First-principles data

Formula & Space group & Method & Remark & Hole deformation potential [eV] & AMSET hole mobility along the second-best axis at 600 K [cm² V⁻¹ s⁻¹] & AMSET-predicted p-type electrical conductivity at a carrier density of 10¹⁹ cm⁻³ and T = 600 K [S/cm] \\
\hline
AgErTe$_{2}$ & No. 113 & DFT (r2SCAN) & 4f levels left out & 1.8 & 35 & 103 \\